Computed values

Formula & Space group & Functional & Result \\
\hline
hexagonal VPt3 intermetallic & P6_3/mmc & r2SCAN meta-GGA & cell volume V 117.8 Å³; number of atoms in the cell 8 \\
Na2UO2Cl4 & C2/m & r²SCAN+rVV10 & cell volume V 517.5 Å³; number of atoms in the cell 18; volume per atom 28.75 Å³ \\
InSbTe3 & R3m & PBE+D3(BJ) & cell volume V (hexagonal axes, 15 atoms) 461.5 Å³ \\
Sc2InGaN4 & R-3m & DFT (PBEsol) & cell volume V (hexagonal axes) 266.3 Å³; number of formula units Z 3; volume per atom 11.10 Å³ \\
B2 ZnTb & - & DFT (PBE) & cell volume V 46.00 Å³; number of formula units Z 1; volume per atom 23.00 Å³ \\
wurtzite AlAs & P63mc & DFT (PBEsol) & cell volume V 91.65 Å³; number of formula units Z 2 \\
orthorhombic BaAuAl intermetallic & Pnma & r2SCAN meta-GGA & cell volume V 352.6 Å³; number of formula units Z 4 \\
cubic NiCuZnSn intermetallic & F-43m & r2SCAN meta-GGA & cell volume V (16 atoms) 224.6 Å³ \\
orthorhombic MnAl2 intermetallic & Fddd & PET-OMat-S (machine-learned potential) & cell volume V (Z = 8) 325.5 Å³; volume per atom 13.56 Å³ \\
tetragonal titanium ruthenium silicide TiRu5Si4 & P4/mmm & PET-OMat-S (machine-learned potential) & cell volume V 130.2 Å³; number of formula units Z 1; volume per atom 13.02 Å³ \\
monoclinic Pt2ZrHfSe4Te4 & Cm & SCAN+rVV10 & cell volume V 617.3 Å³; number of formula units Z 2 \\
orthorhombic tin silicide SnSi9 & Imm2 & PET-OMAD-S (machine-learned potential) & cell volume V (20 atoms) 424.0 Å³ \\